First-principles data

With N12, we obtain for SnSi2 (P3m1) a volume per atom of 24 Å3/atom.